{"formula": "orthorhombic SrMg2WN4", "sg": "Pmn2_1", "xc": "r2SCAN", "entropy of lattice vibrations at 50 K [J/(mol K)]": 11.2, "entropy of lattice vibrations at 100 K [J/(mol K)]": 38.4, "entropy of lattice vibrations at 200 K [J/(mol K)]": 99.2, "entropy of lattice vibrations at 298 K [J/(mol K)]": 152.8, "entropy of lattice vibrations at 600 K [J/(mol K)]": 269.6, "entropy of lattice vibrations at 1000 K [J/(mol K)]": 366.4}